DFT results

[r2SCAN] tetragonal Cu4Zn4Ga (I4/mmm, no. 139): Cu-3d N(E_F) per eV per Cu atom = 0.069, Zn-3d N(E_F) per eV per Zn atom = 0.007, Ga-4s N(E_F) per eV per Ga atom = 0.057, Ga-4p N(E_F) per eV per Ga atom = 0.43
[r2SCAN] orthorhombic ErNiGe2 (Immm, no. 71): Er-5d N(E_F) per eV per Er atom = 0.45, Ni-3d N(E_F) per eV per Ni atom = 0.36, Ge-4s N(E_F) per eV per Ge atom = 0.034, Ge-4p N(E_F) per eV per Ge atom = 0.22
[r2SCAN] cubic Fe15Co (Pm-3m, no. 221): Fe-3d N(E_F) per eV per Fe atom = 0.65, Co-3d N(E_F) per eV per Co atom = 0.40
[r2SCAN] tetragonal CrRh2Cu (P4/mmm, no. 123): Cr-3d N(E_F) per eV per Cr atom = 0.63, Rh-4d N(E_F) per eV per Rh atom = 0.88, Cu-3d N(E_F) per eV per Cu atom = 0.29